Rb2BaHgSb2 (space group Pmc21) | r2SCAN+rVV10 | volume of the unit cell (12 atoms): 459.5 Å³
Co2InSb (space group P21) | PET-OMat-S (machine-learned potential) | conventional cell volume (Z = 2): 126.9 Å³
Gd5Pd2Cd (space group #140) | PBE+U | unit-cell volume: 869.1 Å³ | number of formula units Z: 4
DyCu2Si2 (space group #139) | r2SCAN meta-GGA | cell volume: 156.8 Å³ | number of atoms in the cell: 10
TiGeO4 (space group #31) | DFT (PBEsol) | cell volume (Z = 2): 118.9 Å³
MnFeCoSn (space group F-43m) | DFT (PBEsol) | unit cell volume: 203.4 Å³ | number of formula units Z: 4
Sr2TiNbO6 (space group #87) | PET-OMAD-S (machine-learned potential) | cell volume (Z = 2): 246.9 Å³ | volume per atom: 12.35 Å³
Ga4Al5InP4Sb6 (space group #8) | PET-OMat-S (machine-learned potential) | unit cell volume: 1066 Å³ | number of formula units Z: 2
Ag2HgGeTeS3 (space group Cm) | HSE06 hybrid DFT | volume of the conventional unit cell: 405.1 Å³ | number of formula units Z: 2
InGa3AsBi3 (space group Amm2) | MACE-MPA-0+D3(BJ) (machine-learned potential) | unit cell volume (16 atoms): 491.8 Å³ | volume per atom: 30.74 Å³
NaSr2Ca2 (space group P63/mmc) | r2SCAN meta-GGA | volume of the unit cell: 482.1 Å³ | number of atoms in the cell: 10 | volume per atom: 48.21 Å³
Ti2GaC MAX phase (space group P63/mmc) | DFT (PBEsol) | volume of the conventional unit cell (8 atoms): 106.7 Å³ | volume per atom: 13.34 Å³
BeZn2O3 (space group Imm2) | vdW-DF3-opt2 | volume of the unit cell: 120.6 Å³ | number of atoms in the cell: 12
Ca2CuSnN (space group P4/mmm) | MACE-MPA-0 (machine-learned potential) | unit cell volume (Z = 1): 102.7 Å³ | volume per atom: 20.55 Å³
CuGaCl4 (space group #82) | PBEsol+U | unit cell volume (12 atoms): 300.8 Å³ | volume per atom: 25.07 Å³
antifluorite dimagnesium germanide | DFT-LDA | cell volume V: 253.0 Å³ | number of atoms in the cell: 12
BaCrS2 (space group #129) | r2SCAN meta-GGA | unit cell volume (Z = 2): 194.8 Å³
NH4Cl5 (space group #44) | r2SCAN+D4 | volume of the conventional unit cell (Z = 2): 398.0 Å³
TaNbO2N2 (space group #7) | r2SCANh | cell volume: 127.3 Å³ | number of formula units Z: 2 | volume per atom: 10.61 Å³
In7As5Sb2 (space group #160) | PET-OMAD-S+D3(BJ) (machine-learned potential) | cell volume V (hexagonal axes): 1218 Å³ | number of atoms in the cell: 42
Ba2NiNbO6 (space group #225) | r2SCAN+U | unit cell volume: 522.8 Å³ | number of atoms in the cell: 40
In2AlN3 (space group #164) | PET-OMAD-S+D3(BJ) (machine-learned potential) | volume of the unit cell (6 atoms): 65.22 Å³ | volume per atom: 10.87 Å³
HfZrRuNi (space group P4mm) | SevenNet-l3i5 (machine-learned potential) | unit cell volume: 68.62 Å³ | number of formula units Z: 1
Fe7Pt (space group #47) | PET-OMat-S (machine-learned potential) | conventional cell volume: 98.54 Å³ | number of atoms in the cell: 8 | volume per atom: 12.32 Å³
Nb2Co5Rh (space group #139) | DFT (PBEsol) | unit cell volume: 192.9 Å³ | number of formula units Z: 2
Sc2PtAl4Sn2 (space group I4/mmm) | r2SCAN meta-GGA | conventional cell volume (18 atoms): 355.3 Å³ | volume per atom: 19.74 Å³
Li2Cu2WS4 (space group I-42m) | PET-OMat-S (machine-learned potential) | cell volume V: 331.7 Å³ | number of formula units Z: 2
SnP6S (space group #8) | optB86b-vdW | unit cell volume (Z = 2): 330.1 Å³ | volume per atom: 20.63 Å³
BaYAgSe2S (space group #63) | r2SCAN+rVV10 | unit-cell volume (Z = 4): 613.9 Å³
Cd4HgSe5 (space group #44) | PET-OMat-S (machine-learned potential) | unit cell volume: 601.7 Å³ | number of formula units Z: 2
NaSr3FeO6 (space group #167) | r2SCAN+U | conventional cell volume (hexagonal axes): 889.7 Å³ | number of atoms in the cell: 66 | volume per atom: 13.48 Å³
La3Cu4Ge4 (space group Immm) | r2SCAN meta-GGA | unit cell volume: 436.3 Å³ | number of atoms in the cell: 22